formula; symmetry; method; result
CsKCd2Cl4Br2; I4/mmm; r2SCAN+D4; "cell volume 598.0 Å³; number of formula units Z 2"
Nb4GaC2; R-3m; r2SCAN+rVV10; unit cell volume (hexagonal axes, Z = 3) 299.5 Å³
HfZr4N5; C2/m; SevenNet-l3i5 (machine-learned potential); "unit cell volume 243.2 Å³; number of atoms in the cell 20"
CaMg5Bi3; P2/m; r²SCAN; volume of the conventional unit cell (Z = 8) 2074 Å³
PbHgZnTe3; I4mm; GGA-PBEsol; "cell volume (12 atoms) 334.6 Å³; volume per atom 27.89 Å³"
Ti3TaO; Pm-3m; N12; volume of the unit cell (5 atoms) 70.08 Å³
HfWSi; P3m1; GGA-PBEsol; unit cell volume (Z = 1) 52.16 Å³
Ag3AlIn2Te6; C2; LDA; "unit cell volume 744.7 Å³; number of atoms in the cell 24"
HfPdAl; F-43m; optB88-vdW; "cell volume 237.7 Å³; number of atoms in the cell 12"
Al2IrO6; P42/mnm; r²SCAN; "cell volume 170.3 Å³; number of atoms in the cell 18"
RaIn2H6; R3m; r2SCAN+SOC; "volume of the unit cell (hexagonal axes) 560.7 Å³; number of formula units Z 3"
Ga6AlP2As5; Cm; GGA-PBEsol; "cell volume V 624.2 Å³; number of atoms in the cell 28"